Simulation summary

V3Ru4Ge in R-3m
functional: r2SCAN
compression modulus: 250 GPa

Sc2TiAs3 in I4/mmm
functional: SevenNet-0 (machine-learned potential)
compression modulus: 90 GPa

Zr2Ta3Mo in R-3m
functional: r2SCAN
compression modulus: 168 GPa

CoSnTeO6 in P-31c
functional: r2SCAN+U
compression modulus: 141 GPa

Y2AuAl in Amm2
functional: r2SCAN
compression modulus: 76 GPa

YAl3O6 in C2/c
functional: r2SCAN
compression modulus: 171 GPa

Ag in Cmcm
functional: r2SCAN
compression modulus: 102 GPa
experiment: Ag (phase not stated): bulk modulus 104.6 GPa (160 K, isothermal)

Lu6Cu2ZnAg3 in I4mm
functional: r2SCAN
compression modulus: 81 GPa

GaAlTe3 in Cmc21
functional: MACE-MPA-0+D3(BJ) (machine-learned potential)
compression modulus: 34 GPa

Eu3InP3 in Pnma
functional: r2SCAN+rVV10
compression modulus: 50 GPa

NaZn4As3 in R-3m
functional: r2SCAN
compression modulus: 49 GPa

DyNi2Ge2 in I4/mmm
functional: r2SCAN
compression modulus: 132 GPa

CdMg5S6 in P3m1
functional: r2SCAN
compression modulus: 61 GPa

Ca3La2Ir2 in C2/m
functional: r2SCAN
compression modulus: 36 GPa

(NH4)2MgF4 in P21/c
functional: r2SCAN+rVV10
compression modulus: 52 GPa

Zr2FeIn in P4/mmm
functional: PET-OMat-S (machine-learned potential)
compression modulus: 104 GPa